{"formula": "α-Al₂O₃", "sg": "R3̄c", "case": "lanthanum-titanium pair (La_Al–Ti_Al)", "xc": "DFT-r2SCAN", "E_b (isolated defects minus complex) for (La_Al–Ti_Al)³⁺ formed from La_Al²⁺ + Ti_Al⁺ [eV]": -0.40, "E_b (isolated defects minus complex) for (La_Al–Ti_Al)²⁺ formed from La_Al⁺ + Ti_Al⁺ [eV]": -0.04, "E_b (isolated defects minus complex) for (La_Al–Ti_Al)⁺ formed from La_Al⁰ + Ti_Al⁺ [eV]": 0.34, "E_b (isolated defects minus complex) for (La_Al–Ti_Al)⁰ formed from La_Al⁰ + Ti_Al⁰ [eV]": 0.15, "E_b (isolated defects minus complex) for (La_Al–Ti_Al)⁻ formed from La_Al⁰ + Ti_Al⁻ [eV]": 0.34}
{"formula": "cubic Y2O3", "sg": "Ia-3", "case": "Ca on Y's site next to a vacancy of Y", "xc": "DFT-r2SCAN", "remark": "the host may rearrange around Ca_Y–v_Y(-1)", "E_b (isolated defects minus complex) for (Ca_Y–Va_Y)⁻ formed from Ca_Y⁻ + Va_Y⁰ [eV]": 0.33}
{"formula": "cubic Sc2O3", "sg": "Ia-3", "case": "F on O's site next to interstitial H", "xc": "DFT-HSE06", "E_b (isolated defects minus complex) for (F_O–Hᵢ)²⁺ formed from F_O⁺ + Hᵢ⁺ [eV]": -0.17, "E_b (isolated defects minus complex) for (F_O–Hᵢ)⁰ formed from F_O⁺ + Hᵢ⁻ [eV]": 0.43, "E_b (isolated defects minus complex) for (F_O–Hᵢ)⁻ formed from F_O⁰ + Hᵢ⁻ [eV]": 0.18, "E_b (isolated defects minus complex) for (F_O–Hᵢ)²⁻ formed from F_O⁻ + Hᵢ⁻ [eV]": -0.04}
{"formula": "zircon-type HfSiO₄", "case": "vacancy-hydrogen pair (Va_Si–Hᵢ)", "xc": "PBE0", "remark": "the host may rearrange around v_Si–H_i(+1); v_Si(0) can rearrange into a lower defect; v_Si can rearrange into a lower defect", "E_b (isolated defects minus complex) for (Va_Si–Hᵢ)⁺ formed from Va_Si⁰ + Hᵢ⁺ [eV]": 2.61}
{"formula": "alpha-quartz SiO₂", "sg": "P3₂21", "case": "aluminum-sulfur pair (Al_Si–S_O)", "xc": "DFT-HSE06", "E_b (isolated defects minus complex) for Fermi energy at mid-gap [eV]": 0.23, "E_b (isolated defects minus complex) for Fermi energy at the conduction band edge [eV]": 0.23, "E_b (isolated defects minus complex) for neutral pair from neutral constituents [eV]": 1.92}
{"formula": "diamond cubic Si", "case": "arsenic-platinum pair (As_Si–Pt_Si)", "xc": "DFT-r2SCAN", "E_b (isolated defects minus complex) for (As_Si–Pt_Si)⁺ formed from As_Si⁺ + Pt_Si⁰ [eV]": 0.46, "E_b (isolated defects minus complex) for (As_Si–Pt_Si)⁰ formed from As_Si⁺ + Pt_Si⁻ [eV]": 0.69}
{"formula": "ferroelectric orthorhombic HfO₂", "case": "silicon-hydrogen pair (Si_Hf–Hᵢ)", "xc": "PBE0", "E_b (isolated defects minus complex) for (Si_Hf–Hᵢ)⁺ formed from Si_Hf⁰ + Hᵢ⁺ [eV]": 0.82, "E_b (isolated defects minus complex) for (Si_Hf–Hᵢ)⁻ formed from Si_Hf⁰ + Hᵢ⁻ [eV]": 1.60}
{"formula": "alpha-SnO", "sg": "P4/nmm", "case": "gallium-gallium pair (Ga_Sn–Ga_Sn)", "xc": "DFT-HSE06", "E_b (isolated defects minus complex) for Fermi energy at the valence band edge [eV]": 0.77, "E_b (isolated defects minus complex) for Fermi energy at mid-gap [eV]": 0.41, "E_b (isolated defects minus complex) for Fermi energy at the conduction band edge [eV]": -0.18, "E_b (isolated defects minus complex) for neutral pair from neutral constituents [eV]": 0.58}
{"formula": "wurtzite GaN", "sg": "P63mc", "case": "Sc on Ga's site next to Sn on Ga's site", "xc": "DFT-HSE06", "E_b (isolated defects minus complex) for (Sc_Ga–Sn_Ga)⁺ formed from Sc_Ga⁰ + Sn_Ga⁺ [eV]": 0.00}
{"formula": "B3 AlAs", "case": "tellurium-tellurium pair (Te_As–Te_As)", "xc": "DFT-HSE06", "E_b (isolated defects minus complex) for (Te_As–Te_As)²⁺ formed from Te_As⁺ + Te_As⁺ [eV]": -0.36}
{"formula": "Ge-I", "case": "bismuth-sulfur pair (Bi_Ge–S_Ge)", "xc": "DFT-HSE06", "remark": "a level of Bi_Ge–S_Ge(0) may be missing", "E_b (isolated defects minus complex) for neutral pair from neutral constituents [eV]": 1.28}
{"formula": "hexagonal La₂O₃", "sg": "P3̄m1", "case": "fluorine-vacancy pair (F_O–Va_O)", "xc": "DFT-r2SCAN", "E_b (isolated defects minus complex) for (F_O–Va_O)³⁺ formed from F_O⁺ + Va_O²⁺ [eV]": -0.40, "E_b (isolated defects minus complex) for (F_O–Va_O)²⁺ formed from F_O⁺ + Va_O⁺ [eV]": -0.19, "E_b (isolated defects minus complex) for (F_O–Va_O)⁺ formed from F_O⁺ + Va_O⁰ [eV]": -0.15}
{"formula": "ordered Hf₀.₅Zr₀.₅O₂", "sg": "Pc", "case": "lanthanum-magnesium pair (La_Zr–Mg_Hf), atomically ordered alloy", "xc": "DFT-HSE06", "remark": "the host may rearrange around La_Zr–Mg_Hf(+2); the host may rearrange around La_Zr(+1); the host may rearrange around Mg_Hf(+1); a lower state of Mg_Hf(+1) may be missing", "E_b (isolated defects minus complex) for (La_Zr–Mg_Hf)²⁺ formed from La_Zr⁺ + Mg_Hf⁺ [eV]": 1.17}
{"formula": "bixbyite In₂O₃", "sg": "Ia3̄", "case": "carbon-carbon pair (C_O–C_O)", "xc": "DFT-r2SCAN", "remark": "C_O–C_O(+6) may not be converged; the host may rearrange around C_O(+4); a level of C_O–C_O may be missing", "E_b (isolated defects minus complex) for (C_O–C_O)⁶⁺ formed from C_O²⁺ + C_O⁴⁺ [eV]": -0.52}
{"formula": "beta-Ga₂O₃", "sg": "C2/m", "case": "magnesium-vacancy pair (Mg_Ga–Va_O)", "xc": "DFT-HSE06", "E_b (isolated defects minus complex) for Fermi level at the host's own trapped hole's level [eV]": 0.08, "E_b (isolated defects minus complex) for Fermi energy at mid-gap [eV]": 0.79, "E_b (isolated defects minus complex) for Fermi energy at the conduction band edge [eV]": 0.27, "E_b (isolated defects minus complex) for neutral pair from neutral constituents [eV]": 2.06}